Calculated properties

Formula & Symmetry & Theory & Magnetic moment per formula unit [μB] \\
\hline
ZrNbRh6 & P63/mmc & r²SCAN & 0.00 \\
lithiophilite (lithium manganese(II) phosphate) & - & PBE+U & 0.00 \\
CdNiTcO$_4$ & Imma & r²SCAN+U & 1.00 \\
A15 trivanadium silicide & Pm$\bar{3}$n & HSEsol & 0.9 \\